## CuGa3As2Se2 (space group P-4m2), Mg on Cu's site
HSE06 results
transition level above valence band (+1/0): 0.97 eV
transition level below conduction band (+1/0): 0.00 eV

## V2O5 (space group No. 62), N substituting for O, site 4c at 0.07 0.25 0.54
r2SCAN+rVV10 with HSE06 band edges results
remark: further charges may be stable
transition level above valence band (+3/+2): 1.70 eV
transition level below conduction band (+3/+2): 1.86 eV
transition level above valence band (+2/+1): 2.13 eV
transition level below conduction band (+2/+1): 1.43 eV
transition level above valence band (+1/-1): 2.42 eV
transition level below conduction band (+1/-1): 1.14 eV

## GaN, B substituting for Ga paired with Li substituting for Ga
r²SCAN results
remark: the host may rearrange around B_Ga–Li_Ga(+2); the host may rearrange around B_Ga–Li_Ga(+1)
transition level above valence band (+2/+1): -0.62 eV

## chalcopyrite ZnGeP2 (space group No. 122), P-on-Zn antisite
HSE06 results
transition level above valence band (0/-1): 1.34 eV
transition level below conduction band (0/-1): 0.55 eV